Calculated properties

compound; symmetry; method; result
CoCuPd2; #166; r2SCAN; "interband ε2 (3 eV) 11; interband ε2 (5 eV) 4.9"
Au5Cu6Zn; #71; r2SCAN; "interband ε2 (3 eV) 6.8; interband ε2 (5 eV) 4.8"
Y5RuAg2; Pbam; r2SCAN; "interband ε2 (3 eV) 12; interband ε2 (5 eV) 5.3"
CdLaMgNi; #36; r2SCAN; "interband ε2 (3 eV) 11; interband ε2 (5 eV) 4.9"
AuZn; P2/m; r2SCAN; "interband ε2 (0.5 eV) 16; interband ε2 (0.75 eV) 20; interband ε2 (1 eV) 13; interband ε2 (1.25 eV) 5.9; interband ε2 (1.5 eV) 4.9; interband ε2 (2 eV) 11"
Cu2Mg2Pd; #166; r2SCAN; "interband ε2 (3 eV) 6.4; interband ε2 (5 eV) 4.3"
HfZn5; #189; r2SCAN; "interband ε2 (3 eV) 16; interband ε2 (5 eV) 13"
CrRu2Zn; #123; r2SCAN; "interband ε2 (3 eV) 27; interband ε2 (5 eV) 7.9"
LiMgPdSn; #216; r2SCAN; "interband ε2 (3 eV) 19; interband ε2 (5 eV) 6.2"
fcc Ce; -; r2SCAN; "interband ε2 (3 eV) 22; interband ε2 (5 eV) 4.6"
CaIr4Zr; #216; r2SCAN; "interband ε2 (3 eV) 14; interband ε2 (5 eV) 7.3"
AlCu3Pt4; #139; r2SCAN; "interband ε2 (0.5 eV) 90; interband ε2 (0.75 eV) 41; interband ε2 (1 eV) 33; interband ε2 (1.25 eV) 24; interband ε2 (1.5 eV) 18; interband ε2 (2 eV) 18"
SrZnSn3; I4mm; r2SCAN; "interband ε2 (0.5 eV) 44; interband ε2 (0.75 eV) 20; interband ε2 (1 eV) 11; interband ε2 (1.25 eV) 8.8; interband ε2 (1.5 eV) 11; interband ε2 (2 eV) 25"
Ir2S2Y7; #44; r2SCAN; "interband ε2 (0.5 eV) 45; interband ε2 (0.75 eV) 37; interband ε2 (1 eV) 35; interband ε2 (1.25 eV) 24; interband ε2 (1.5 eV) 19; interband ε2 (2 eV) 12"
Rh4Sn5; Fmmm; r2SCAN; "interband ε2 (0.5 eV) 55; interband ε2 (0.75 eV) 39; interband ε2 (1 eV) 31; interband ε2 (1.25 eV) 26; interband ε2 (1.5 eV) 29; interband ε2 (2 eV) 21"
CoCrRu2; #123; r2SCAN; "interband ε2 (0.5 eV) 98; interband ε2 (0.75 eV) 80; interband ε2 (1 eV) 60; interband ε2 (1.25 eV) 46; interband ε2 (1.5 eV) 43; interband ε2 (2 eV) 38"
AuAsTe4; C2/m; r2SCAN+rVV10; "interband ε2 (0.5 eV) 154; interband ε2 (0.75 eV) 129; interband ε2 (1 eV) 71; interband ε2 (1.25 eV) 36; interband ε2 (1.5 eV) 19; interband ε2 (2 eV) 9.9"
Ni7GaSb2; I4/mmm; r2SCAN; "interband ε2 (0.5 eV) 61; interband ε2 (0.75 eV) 81; interband ε2 (1 eV) 61; interband ε2 (1.25 eV) 46; interband ε2 (1.5 eV) 32; interband ε2 (2 eV) 17"
C3In2N3Ti8; #164; r2SCAN; "interband ε2 (0.5 eV) 58; interband ε2 (0.75 eV) 49; interband ε2 (1 eV) 33; interband ε2 (1.25 eV) 26; interband ε2 (1.5 eV) 29; interband ε2 (2 eV) 24"
HoCd; Pm-3m; r2SCAN; "interband ε2 (3 eV) 11; interband ε2 (5 eV) 3.8"
AuCu5Pd2; #139; r2SCAN; "interband ε2 (0.5 eV) 23; interband ε2 (0.75 eV) 9.2; interband ε2 (1 eV) 13; interband ε2 (1.25 eV) 25; interband ε2 (1.5 eV) 26; interband ε2 (2 eV) 16"
NbNiSeTe; #53; r2SCAN+rVV10; "interband ε2 (0.5 eV) 29; interband ε2 (0.75 eV) 13; interband ε2 (1 eV) 12; interband ε2 (1.25 eV) 13; interband ε2 (1.5 eV) 13; interband ε2 (2 eV) 15"
Rh2ScY; #123; r2SCAN; "interband ε2 (0.5 eV) 82; interband ε2 (0.75 eV) 44; interband ε2 (1 eV) 34; interband ε2 (1.25 eV) 20; interband ε2 (1.5 eV) 15; interband ε2 (2 eV) 9.1"
AgAlCaY; #216; r2SCAN; "interband ε2 (3 eV) 11; interband ε2 (5 eV) 5.0"